First-principles data

At the r2SCAN+rVV10 level, monoclinic Hg3MoO4 (P2/c) shows a ΔHf of -1.20 eV atom⁻¹. According to r2SCAN+rVV10, monoclinic La6Ge2Se3S (C2/m) has a ΔHf of -1.93 eV atom⁻¹. At the optPBE-vdW level, cubic MgZnIn4O8 (F-43m) (remark: doubtful: it includes the strain energy of another functional's geometry) shows a ΔHf of -1.87 eV atom⁻¹. At the revTPSS level, trigonal HfPbB (P-3m1) shows a ΔHf of -0.53 eV atom⁻¹. At the r2SCAN level, monoclinic Cu2UO2(AsO4)2 (C2/m) shows a ΔHf of -1.70 eV atom⁻¹. At the PET-OMAD-S (machine-learned potential) level, Cd3HgSSeTe2 (Amm2) shows a ΔHf of -0.38 eV atom⁻¹. According to mBEEF, monoclinic Zr2AuAl2 (C2/m) (remark: doubtful: it includes the strain energy of another functional's geometry) has a ΔHf of -0.69 eV atom⁻¹. At the SCAN level, orthorhombic CaLaGaSi (Amm2) (remark: doubtful: it includes the strain energy of another functional's geometry) shows a ΔHf of -0.67 eV atom⁻¹. According to r2SCAN+rVV10, trigonal VMo2TaO8 (P3m1) has a ΔHf of -2.24 eV atom⁻¹. According to vdW-DF-C09, tetragonal Mg4LaGe3 (P4/mmm) has a ΔHf of -0.44 eV atom⁻¹. At the LDA level, monoclinic CsH2P (Cm) shows a ΔHf of -0.41 eV atom⁻¹. According to r2SCAN+rVV10, monoclinic NbWSe5 (P2_1/m) has a ΔHf of -0.66 eV atom⁻¹.